With r2SCAN+U, we obtain for trirutile NiTa2O6(110) surface (terminated by 2 O, with O beneath, from the bulk band edges) a surface ionization energy of 7.95 eV. Calculations on trigonal Pt2Al3 (space group P-3m1) with r2SCAN yield a nearest neighbours (Pt–Al) of 2.50 Å. With r2SCAN, we obtain for MgWRh6 (space group P4/mmm) a shear modulus of 135 GPa, a Young's modulus of 340 GPa, a Poisson ratio of 0.27, a density of 12.1 g/cm³, a hydrostatic bulk modulus of 241 GPa and a universal anisotropy index of 0.68. Calculations on SrCuScS3 (space group C2/m) with r2SCAN yield a formation energy of -1.77 eV per atom. Calculations on TeAsI (space group P63mc) with r2SCAN+D3(BJ) yield a hole mass (harmonic mean over directions) of 0.674 m_e. Calculations on PbTeO3 (space group P41) with r2SCAN yield a largest Pockels coefficient of 4.39 pm/V, a largest n3r of 46.4 pm/V and a largest n3r over the permittivity along the field of 1.67 pm/V. Calculations on tetragonal Fe3Ni (space group I4/mmm) with r2SCAN yield a width of hyperbolic range of 0.00 eV and a mean interband ε2 from 800 to 2500 nm of 25. With r2SCAN, we obtain for orthorhombic SrCaZnAsP (space group Cmc2_1) (at T = 600 K) a lattice thermal conductivity of 1.4 W/(m K), an isotopically pure lattice thermal conductivity of 1.4 W/(m K), a lattice thermal conductivity in 100 nm grains of 1.1 W/(m K), a lattice thermal diffusivity of 0.81 mm²/s, an isochoric heat capacity of 1.70 MJ/(m³ K) and a heat capacity weighted anharmonic linewidth percent of frequency of 4.7.